First-principles data

amorphous Fe64Ni21B15 | r2SCAN meta-GGA (remark: a learned potential made the glass) | density 7.669 g/cm³ | mean coordination 12.228 | mean bond length 2.480 Å | formation energy 0.029 eV/atom
NiInGe (P4/nmm) | r2SCAN meta-GGA | density 7.89 g/cm³ | energy above competing phases 27 meV/atom | cohesive energy 3.80 eV/atom | states at Fermi level 0.33 per eV per atom
TiPd4Zn5 (P4/mmm) | r2SCAN meta-GGA (remark: elastically unstable) | density 9.33 g/cm³
Fe3Te4 (Fd-3m) | r2SCAN meta-GGA | density 6.39 g/cm³ | energy above competing phases 91 meV/atom | cohesive energy 3.32 eV/atom | states at Fermi level 0.84 per eV per atom